Computed values

Calculations on Hf$_{3}$TiO$_{8}$ in P2/m with r2SCAN meta-GGA yield a cell volume V of 142.9 Å³ and a number of atoms in the cell of 12.
With Stillinger-Weber (force field), we obtain for Cd$_{7}$STe$_{6}$ in I$\bar{4}$m2 a unit cell volume (Z = 2) of 911.9 Å³.
Calculations on Mg$_{2}$La$_{4}$HgSn in Pmmm with DFT (PBEsol) yield a unit cell volume (8 atoms) of 234.0 Å³.
With r2SCAN meta-GGA, we obtain for PdAu4Zn3 in I4/mmm a unit cell volume (Z = 2) of 252.0 Å³.
Calculations on cristobalite-type boron arsenate in I$\bar{4}$ with DFT (PBEsol) yield a unit cell volume of 139.3 Å³ and a number of formula units Z of 2.
With r2SCAN meta-GGA, we obtain for Pr$_{2}$Cd$_{6}$O$_{8}$(O$_{2}$) in C2/m a cell volume of 1103 Å³, a number of atoms in the cell of 72 and a volume per atom of 15.32 Å³.
With r2SCAN meta-GGA, we obtain for CsSiO6I in P312, No. 149 a unit-cell volume (Z = 1) of 143.0 Å³ and a volume per atom of 15.89 Å³.
Calculations on RbCdNpTe$_{3}$ in P2$_{1}$/m with r2SCAN+rVV10 yield a volume of the unit cell (12 atoms) of 454.0 Å³.
With PET-OMAD-S (machine-learned potential), we obtain for YB$_{2}$C$_{2}$ in P4/mbm a volume of the conventional unit cell of 99.58 Å³ and a number of formula units Z of 2.
Calculations on CuAu-ordered InGaP$_{2}$ in P$\bar{4}$m2 with PET-MAD-S 1.6 (machine-learned potential) yield a volume of the unit cell (4 atoms) of 91.48 Å³.
Calculations on TiRhPtCu in P$\bar{1}$ with HISS+SOC yield a volume of the conventional unit cell (4 atoms) of 54.43 Å³.
With DFT (PBEsol), we obtain for K$_{2}$PdS$_{2}$ in Immm a volume of the conventional unit cell (10 atoms) of 235.6 Å³.